DFT results

compound  space group  case  theory  result
TiNiSi-type MnCoSi  -  (100) facet, outermost layer Mn, subsurface Co  r²SCAN  on-site magnetic moment μ of the outermost Mn atoms 3.74 Bohr magnetons; on-site magnetic moment μ of the outermost Co atoms 1.22 Bohr magnetons
CaV2O4  P21/c  (010) surface, ending in O over O and Ca  r2SCAN+U  on-site magnetic moment μ of the outermost V atoms 1.43 Bohr magnetons
ZnCrN2  Pna21  (010) surface, ending in ZnCrN2 over ZnCrN2 and N  r²SCAN  on-site magnetic moment μ of the outermost Cr atoms 1.70 Bohr magnetons
monoclinic TaVO₄  C2/m  (010) facet, outermost layer half a plane of TaVO₄, subsurface TaVO₄  r2SCAN+U  on-site magnetic moment μ of the outermost V atoms 1.45 Bohr magnetons